tetragonal SrCaSe4 in P4/nbm; DFT (PBEsol); unit cell volume: 301.7 Å³; number of atoms in the cell: 12
triclinic Nb2S9 in P-1; r²SCAN+rVV10; unit cell volume: 493.0 Å³; number of atoms in the cell: 22; volume per atom: 22.41 Å³
tetragonal BeS in P42/mnm; DFT-LDA; unit cell volume (8 atoms): 115.4 Å³
Bi2Th3O7Se2 in R-3m; r²SCAN+rVV10; volume of the unit cell (hexagonal axes, 84 atoms): 1526 Å³
TiCoPtZn in F-43m; GAM (remark: not the ground state); unit cell volume (16 atoms): 225.7 Å³; volume per atom: 14.11 Å³
tetragonal In4AlN5 in I4/mmm; DFT (PBEsol); cell volume V: 236.9 Å³; number of formula units Z: 2
orthorhombic CsMg2Hg2As3 in Pmmm; PET-OMAD-S+D3(BJ) (machine-learned potential); cell volume V: 195.9 Å³; number of atoms in the cell: 8; volume per atom: 24.49 Å³
WMo3S8 in Imm2; rev-vdW-DF2; unit cell volume (24 atoms): 429.1 Å³
GeSiO4 in P21/c; DFT (PBEsol); volume of the conventional unit cell: 103.4 Å³; number of atoms in the cell: 12
triclinic Ca10(AsO4)6(CO3) in P1; r2SCAN meta-GGA; conventional cell volume (44 atoms): 582.6 Å³; volume per atom: 13.24 Å³
zincblende SnGe; LAK; unit cell volume: 244.8 Å³; number of formula units Z: 4; volume per atom: 30.60 Å³
ZrTi2VSi4 in Pmm2; DFT (PBE); unit cell volume: 124.0 Å³; number of atoms in the cell: 8
NaBaZrF7 in Pnma; r2SCAN meta-GGA; volume of the unit cell (40 atoms): 558.8 Å³; volume per atom: 13.97 Å³
Zr4PtGa in I422; MS-PBEl; unit cell volume (12 atoms): 242.2 Å³
rhombohedral MgIn2As2 in R-3m; DFT (PBE); conventional cell volume (hexagonal axes, Z = 3): 386.4 Å³
tetragonal SrCaTa2O6 in I-42m; DFT (PBE); unit cell volume: 261.1 Å³; number of formula units Z: 2; volume per atom: 13.06 Å³
Na2SO4-V; B3LYP; unit cell volume: 724.1 Å³; number of atoms in the cell: 56
CF4 phase II; DFT-LDA; volume of the conventional unit cell (Z = 4): 219.7 Å³
Ba2SrZr3O9 in Amm2; SevenNet-l3i5 (machine-learned potential); unit cell volume (30 atoms): 456.7 Å³; volume per atom: 15.22 Å³
Li3Ti8Co3Ni6Sn8 in R3m; r²SCAN+rVV10; volume of the unit cell (hexagonal axes): 1280 Å³; number of formula units Z: 3
hexagonal YCuSn in P63mc; optB86b-vdW; unit cell volume (6 atoms): 127.4 Å³
orthorhombic MgIrGa in Pnma; r2SCAN meta-GGA; unit-cell volume: 196.3 Å³; number of atoms in the cell: 12; volume per atom: 16.36 Å³
orthorhombic In3AlN4 in Pmc21; GFN1-xTB (tight binding); conventional cell volume: 255.8 Å³; number of atoms in the cell: 16
tetragonal scheelite BiVO4 in I41/a; DFT-LDA; cell volume: 293.0 Å³; number of formula units Z: 4